{"formula": "YOF", "sg": "P21/c", "case": "interstitial F", "xc": "r²SCAN with HSE06 band edges", "remark": "further charges may be stable", "full width at half maximum of the emission band at room temperature for electron capture at charge 0 [eV]": 0.69}
{"formula": "triclinic ZnTaO3F", "sg": "P-1, no. 2", "case": "v(F) defect", "xc": "r²SCAN with HSE06 band edges", "remark": "further charges may be stable", "free-to-bound emission linewidth at room temperature (hole capture in charge state -1) [eV]": 0.71}
{"formula": "rhombohedral NaBa3TaO6", "sg": "R-3c, no. 167", "case": "Na(Ta) defect", "xc": "r²SCAN with HSE06 band edges", "full width at half maximum of the emission band at room temperature for electron capture at charge -3 [eV]": 0.49}
{"formula": "monoclinic MgTi2O2(PO4)2", "sg": "P21/c, no. 14", "case": "Mg(i) defect", "xc": "r²SCAN with HSE06 band edges", "remark": "further charges may be stable", "free-to-bound emission linewidth at room temperature (hole capture in charge state +1) [eV]": 0.62}